According to r2SCAN, YbSi₃ (I4/mmm) has a volume of the unit cell of 544.3 Å³ and a number of atoms in the cell of 32. At the PBEsol level, TaAlC₂ (P3m1) shows a volume of the unit cell of 141.8 Å³ and a number of formula units Z of 3. According to HSE06, strontium sulphate (I4₁/a) has a volume of the unit cell of 309.6 Å³ and a number of atoms in the cell of 24. According to r2SCAN+U, nickel(II) aluminate (Pnma) has a volume of the unit cell of 264.6 Å³, a number of atoms in the cell of 28 and a volume per atom of 9.450 Å³. At the r2SCAN+rVV10 level, NpAuCsTe₃ (Cmcm) shows a volume of the unit cell of 839.8 Å³ and a number of atoms in the cell of 24. According to r2SCAN, NbBO₄ (I4₁/a) has a volume of the unit cell of 196.1 Å³ and a number of atoms in the cell of 24. At the PW91 level, Cd₅Pt₅Sr₂ (P6̄m2) shows a volume of the unit cell of 257.1 Å³ and a number of atoms in the cell of 12. At the r2SCAN level, InNiTa (F4̄3m) shows a volume of the unit cell of 210.1 Å³, a number of atoms in the cell of 12 and a volume per atom of 17.51 Å³. According to PBEsol, Ni₂Ir₂ZrHf (Pm) has a volume of the unit cell of 92.77 Å³ and a number of formula units Z of 1. At the r2SCAN level, TiNbRh2 (P4/mmm) shows a volume of the unit cell of 60.80 Å³ and a number of formula units Z of 1. According to r2SCAN+rVV10, KNaCrCl4 (P21) has a volume of the unit cell of 341.0 Å³ and a number of formula units Z of 2. At the r2SCAN level, CuFe₂Zr₃ (P4/mmm) shows a volume of the unit cell of 97.47 Å³, a number of atoms in the cell of 6 and a volume per atom of 16.25 Å³. At the HISS level, Li2TlI2Cl (I-42m) shows a volume of the unit cell of 743.0 Å³ and a number of formula units Z of 4. At the PBEsol level, ordered Sr₀.₅Ca₀.₅O₂ (C2) shows a volume of the unit cell (12 atoms) of 164.2 Å³. According to PBEsol, Al₂Ti (C2/m) has a volume of the unit cell of 374.6 Å³ and a number of formula units Z of 8. According to r2SCAN, LuNa₂RbF₆ (P4₂) has a volume of the unit cell (40 atoms) of 619.2 Å³ and a volume per atom of 15.48 Å³. At the SevenNet-0 (machine-learned potential) level, Mo₄C₃ (R3m) shows a volume of the unit cell (hexagonal axes, Z = 3) of 241.0 Å³. At the r2SCAN level, Zn₄MgLa₂Si₃ (P4̄m2) shows a volume of the unit cell of 192.1 Å³ and a number of atoms in the cell of 10. According to r2SCAN, RhLa₂Ge₃ (P6̄m2) has a volume of the unit cell (Z = 1) of 139.4 Å³. According to r2SCAN+rVV10, Al3SbSeS2 (Cm) has a volume of the unit cell of 305.6 Å³, a number of atoms in the cell of 14 and a volume per atom of 21.83 Å³. According to PET-OMAD-S (machine-learned potential), ZnMg₃Te₂Se₂ (Cmmm) has a volume of the unit cell of 361.5 Å³ and a number of formula units Z of 2. At the r2SCAN+rVV10 level, Al₂FeZnTe₆ (P1) shows a volume of the unit cell (80 atoms) of 2202 Å³. According to PBEsol, Nb3Rh2Pt (P4/mmm) has a volume of the unit cell (Z = 1) of 92.96 Å³ and a volume per atom of 15.49 Å³. At the r2SCAN level, lithium metathiogermanate (Cmc2₁) shows a volume of the unit cell of 490.8 Å³, a number of atoms in the cell of 24 and a volume per atom of 20.45 Å³. At the LDA level, B₅P₂As₂Sb (R3m) shows a volume of the unit cell (hexagonal axes, Z = 3) of 398.3 Å³. According to HSE06, Cu₂Ir (P3̄m1) has a volume of the unit cell of 38.48 Å³, a number of atoms in the cell of 3 and a volume per atom of 12.83 Å³. At the r2SCAN level, Sr2Au3Zn4In (P-4m2) shows a volume of the unit cell (10 atoms) of 216.3 Å³. At the r2SCAN+D3(BJ) level, Rh₂Cl₂IBr₃ (P1) shows a volume of the unit cell of 209.4 Å³, a number of formula units Z of 1 and a volume per atom of 26.17 Å³. At the r2SCAN+rVV10 level, GeAs₂Se₅ (P2₁) shows a volume of the unit cell (16 atoms) of 420.2 Å³. At the MEAM (force field) level, MnCo (R3̄m) shows a volume of the unit cell (hexagonal axes) of 69.07 Å³ and a number of formula units Z of 3. According to r2SCAN, Ta2MoCN2 (P-6m2) has a volume of the unit cell of 64.68 Å³ and a number of atoms in the cell of 6. At the MS-PBEl level, TiBa₂OS₃ (Immm) shows a volume of the unit cell (14 atoms) of 322.6 Å³.